First-principles data

YScAs2 (R-3m) was studied in r²SCAN, where its σ_abs/V for a small spherical nanoparticle in water at λ = 400–700 nm equals 12 μm²/μm³ and its σ_abs/V for a small spherical nanoparticle in water at λ = 700–1350 nm equals 3.7 μm²/μm³.
Within r²SCAN, cubic Ba2PdHfO6 (Fm-3m, #225) is found to have a Pugh ratio (K/G) of 1.62, a vl of 6.19 km s⁻¹, a sound velocity vT (shear mode) of 3.60 km s⁻¹, an average sound velocity of 4.00 km s⁻¹, a θD of 498 K and a minimum lattice thermal conductivity κ_min of 1.3 W/(m·K).
The (10-1) surface of monoclinic La4IrPtAu2 (P2/m, #10) (La-terminated, with PtAu beneath and, on the other side, La2IrAu-terminated, with La beneath) was studied in r²SCAN, where its γ_avg equals 0.70 J/m^2 and its mean tensile surface stress averaged over in-plane directions equals 0.8 N/m.
Within r²SCAN, Ga4SnO8 (C2/m) is found to have a clamped-ion dielectric permittivity ε(∞) of 3.64, an ionic dielectric constant ε_ion of 6.04, a refraction index of 1.91, an optical birefringence of 0.079, a R (below Eg) of 0.097 and an electronic polarisability of 16.8 Å³ per formula unit.
Within HSE06, tetragonal In2PoSe2 (I4_1md, #109) is found to have a computed energy band gap of 1.8 eV.
Within PET-OMat-S (machine-learned potential), AuNi3Sn3 (Cm) is found to have an arithmetic mean of the Voigt and Reuss shear moduli of 36.28 GPa, an aggregate Young's modulus Y (VRH) of 97.45 GPa, a Poisson's ratio (Hill) of 0.343, a speed of sound (longitudinal, polycrystalline) of 3.938 km s⁻¹, a vt (polycrystal) of 1.925 km s⁻¹ and a Debye temperature derived from elastic moduli of 247.2 K.
Zn5OTe4 (I-4) was studied in HSE06, where its computed energy band gap equals 1.5 eV.
Within r²SCAN, W2Cr3Fe (R-3m) is found to have a minimum Cr–Cr interatomic distance of 2.36 angstrom, a nearest-neighbour Cr–Fe distance of 2.42 angstrom and a nearest-neighbour W–Fe distance of 2.77 angstrom.
Within r2SCAN+SOC, Cu3NbTe3S (R3m) (remark: The undoped crystal's own electrons and holes change the coefficient by 10 μV/K or more up to 10¹⁸ per cm³ at 900 K, and the second set's often at heavier doping and lower temperature too. Those values hang on the gap, and on giving electrons and holes the same relaxation time. r2SCAN usually makes a gap too narrow. HSE06 gives these bands a gap of 1.39 eV) is found to have an intrinsic a-axis thermopower at 600 K of 357 μV K⁻¹, an intrinsic a-axis thermopower at 900 K of 245 μV K⁻¹, an intrinsic Seebeck coefficient along the c axis at 600 K of 218 μV K⁻¹ and an intrinsic Seebeck coefficient along the c axis at 900 K of 209 μV K⁻¹.
Within r2SCAN+rVV10, amorphous As37Te63 (remark: a learned potential made the glass; its conductivities tend to be high) is found to have a Cahill-Pohl minimum thermal conductivity at 300 K of 0.24 W/(m·K), a glass-limit thermal conductivity from Cahill's formula for T ≫ ΘD of 0.24 W/(m·K), a longitudinal sound velocity of 2.16 km s⁻¹ and a transverse speed of sound of 1.18 km s⁻¹.
Within r2SCAN with HSE06's shift, GeSbTeSe glass (atomic ratio Ge:Sb:Te:Se = 22:18:45:15) (remark: a learned potential made the glass) is found to have a n(1550 nm) of 4.268.
Within r2SCAN+U shifted to the HSE06 gap, inverse weberite ZnFeF5·2H2O is found to have a long-wavelength refractive index of 1.50, a clamped-ion dielectric permittivity ε(∞) of 2.25, a refractive index n (λ = 589 nm) of 1.51, a birefringence in the long-wavelength limit of 0.025, an optical anisotropy Δn (589 nm) of 0.023 and a Vd of 48.
Mo on V's site in NaVO2F2 (P21) was studied in HSE06 (remark: further charges may be stable), where its transition level ε(0/+1) measured from the VBM equals 2.67 eV and its transition level ε(0/+1) measured down from the CBM equals 1.19 eV.
Within r²SCAN, orthorhombic PdGe4 (Ccce, #68) is found to have a mean atomic volume of 18 Å3/atom.
Within r²SCAN, tetragonal Mg5Au4Ga4 (I4/m, #87) is found to have an elastic stiffness constant C11 of 102 GPa, an elastic stiffness constant C12 of 71.7 GPa, an elastic stiffness constant C13 of 64.8 GPa, an elastic stiffness constant C33 of 102 GPa, an elastic stiffness constant C44 of 18.6 GPa and an elastic stiffness constant C66 of 13.6 GPa.
Within PBEsol+DMFT, cubic CoCuBi (F-43m, #216) is found to have a long-time d-shell moment in the paramagnet (maximum over sites) of 1.223 Bohr magnetons, a max. instantaneous d moment of 1.694 Bohr magnetons and a QP mass enhancement of 3.868.
Within r²SCAN, monoclinic CaAg2InF8 (P2/m, #10) is found to have an Ag-site Vzz of 10.5 ×10²¹ V/m², an asymmetry parameter η of the Ag EFG tensor of 0.76, a Ca-site Vzz of -0.96 ×10²¹ V/m², an asymmetry parameter η of the Ca EFG tensor of 0.95, a magnitude of the Ca quadrupole coupling constant of 0.951 MHz and a highest Ca NQR frequency of 0.184 MHz.
monoclinic Na2TlOsBr8 (P2/m, #10) was studied in r2SCAN+rVV10, where its formation energy relative to the convex hull equals 48 meV/atom, its cohesive energy equals 2.93 eV/atom, its ρ equals 5.23 g/cm3 and its formation energy per atom including spin-orbit coupling equals -0.836 eV/atom.
cubic Y6Al2N (Fm-3m, #225) was studied in r²SCAN (remark: metallic, and in good metals electrons carry most of the heat), where its Pugh ratio (K/G) equals 1.43, its vl equals 5.24 km s⁻¹, its sound velocity vT (shear mode) equals 3.15 km s⁻¹, its average sound velocity equals 3.48 km s⁻¹, its θD equals 356 K and its minimum lattice thermal conductivity κ_min equals 0.76 W/(m·K).
Zn30.9Ga15.2O53.8 glass was studied in r2SCAN+rVV10 (remark: a learned potential made the glass; this method failed its lab check; its conductivities tend to be low), where its thermal conductivity at 100 K from Allen-Feldman theory equals 0.481 W/(m·K), its thermal conductivity at 150 K from Allen-Feldman theory equals 0.613 W/(m·K), its thermal conductivity at 200 K from Allen-Feldman theory equals 0.699 W/(m·K), its thermal conductivity at 250 K from Allen-Feldman theory equals 0.756 W/(m·K), its thermal conductivity at 400 K from Allen-Feldman theory equals 0.844 W/(m·K) and its thermal conductivity at 500 K from Allen-Feldman theory equals 0.870 W/(m·K).
Within r2SCAN+SOC, tetragonal AgCuHgSiS4 (I-4, #82) (remark: The undoped crystal's own electrons and holes change the coefficient by 10 μV/K or more up to 10¹⁸ per cm³ at 600 K and up to 10¹⁹ at 900 K, and the second set's often at heavier doping and lower temperature too. Those values, of which some even have their sign reversed, hang on the gap, and on giving electrons and holes the same relaxation time. r2SCAN usually makes a gap too narrow. HSE06 gives these bands a gap of 1.45 eV) is found to have an intrinsic carrier concentration at 600 K of 1.5e+17 per cm³ and an intrinsic carrier concentration at 900 K of 2.4e+18 per cm³.
Within r2SCAN+rVV10, Tl4U3PuSe8 (R-3m) is found to have a formation energy relative to the convex hull of 4 meV/atom, a cohesive energy of 4.55 eV/atom, a ρ of 8.33 g/cm3 and a formation energy per atom including spin-orbit coupling of -1.187 eV/atom.
Within LDA (VWN), monoclinic CsTlIn2Cl4 (P2/m, #10) (remark: doubtful) is found to have a harmonic mean of the directional hole effective masses of 1.176 m_0.
orthorhombic Ru6Al5P (Immm, #71) was studied in PET-OMat-S (machine-learned potential), where its mean atomic volume equals 13 Å3/atom.